Simulation summary

[DFT-r2SCAN] Ag6SnF12 [R-3]: calculated band gap of the insulating spin channel = 1.90 eV